Computed values

Formula  Space group  Functional  Result
MoW6Nb  P4/mmm, no. 123  r2SCAN  mean Bader atomic volume of niobium 13.3 Å3; mean Bader atomic volume of tungsten 16.8 Å3; mean Bader atomic volume of molybdenum 14.8 Å3
GaNaK2Br4  P2/m, no. 10  r²SCAN+rVV10  mean Bader atomic volume of potassium 21.4 Å3; mean Bader atomic volume of sodium 10.2 Å3; mean Bader atomic volume of gallium 24.4 Å3; mean Bader atomic volume of bromine 43.5 Å3